LaMnAl4 in Cmcm was studied in r2SCAN, where its E_hull equals 104 meV/atom, its E_coh per atom equals 3.91 eV/atom, its N(E_F) equals 0.48 per eV per atom, its bare linear specific-heat coefficient γ_b equals 6.84 mJ/(mol K²) and its D_calc equals 4.28 g/cm3.

Within r2SCAN, Nd3Ir4Sn13 in Pm-3n (remark: 4f levels left out) is found to have an E_hull of 0.0 meV/atom, a N(E_F) of 0.34 per eV per atom, a bare linear specific-heat coefficient γ_b of 16.2 mJ/(mol K²), a D_calc of 9.80 g/cm3 and a formation enthalpy with spin-orbit coupling of -0.520 eV/atom.

Within r2SCAN+rVV10, In2Se5 in Cc is found to have a lattice vibrational entropy at 50 K of 57.4 J/(mol K), a lattice vibrational entropy at 100 K of 128.1 J/(mol K), a lattice vibrational entropy at 200 K of 228.9 J/(mol K), a lattice vibrational entropy at 298 K of 294.7 J/(mol K), a lattice vibrational entropy at 600 K of 413.7 J/(mol K) and a lattice vibrational entropy at 1000 K of 502.6 J/(mol K).

SrCrMnP2 in I-4m2 was studied in r2SCAN, where its E_hull equals 0.0 meV/atom, its E_coh per atom equals 3.96 eV/atom, its N(E_F) equals 0.24 per eV per atom, its bare linear specific-heat coefficient γ_b equals 2.85 mJ/(mol K²) and its D_calc equals 4.42 g/cm3.

Sc6Fe3Zn3BC2 in C2/m was studied in PBEsol+DMFT, where its Sommerfeld coefficient equals 16.43 mJ/(mol K²).

HfZrCS in P6_3mc was studied in r2SCAN, where its E_hull equals 0.0 meV/atom, its E_coh per atom equals 7.18 eV/atom, its N(E_F) equals 0.16 per eV per atom, its bare linear specific-heat coefficient γ_b equals 1.48 mJ/(mol K²), its D_calc equals 8.58 g/cm3 and its formation enthalpy with spin-orbit coupling equals -1.522 eV/atom.

Within r2SCAN+rVV10, KLuCu2Sb2 in P-3m1 is found to have an E_hull of 0.0 meV/atom, an E_coh per atom of 3.83 eV/atom, a N(E_F) of 0.18 per eV per atom, a bare linear specific-heat coefficient γ_b of 2.58 mJ/(mol K²), a D_calc of 6.60 g/cm3 and a formation enthalpy with spin-orbit coupling of -0.599 eV/atom.

Within PBEsol+DMFT, a Co2PtNi2(10-11) slab in R-3m (t_film = 4.4 Å) is found to have a Sommerfeld coefficient of 178.00 mJ/(mol K²).